| Compound | Symmetry | Case | Method | Remark | Result |
|---|---|---|---|---|---|
| Cs3TaSe4 | No. 62 | at a temperature of 300 K | r²SCAN+rVV10 | - | κ_L along a 0.23 W/m·K; phonon thermal conductivity along b 0.24 W/m·K; LTC along the c-axis 0.21 W/m·K |
| YScO2S | No. 99 | p-type carriers | r²SCAN + SOC | - | thermopower at 900 K for a doping level of 1e+18 cm⁻³ 820 uV/K; thermopower at 900 K for a doping level of 1e+19 cm⁻³ 622 uV/K; thermopower at 900 K for a doping level of 1e+20 cm⁻³ 424 uV/K; thermopower at 900 K for a doping level of 1e+21 cm⁻³ 229 uV/K |
| rocksalt tin monophosphide | No. 225 | - | DFT-r2SCAN | metallic, and in good metals electrons carry most of the heat | bulk-to-shear modulus ratio 1.66; longitudinal sound velocity 5.05 km s⁻¹; shear wave velocity 2.92 km s⁻¹; average elastic wave velocity v_m 3.24 km s⁻¹; Debye characteristic temperature 347 K; κ_L,min 0.79 W/m·K |
| ZrHf3N4 | I4/mmm | - | DFT (LDA) | doubtful: it includes the strain energy of another functional's geometry | formation enthalpy -2.2 eV per atom |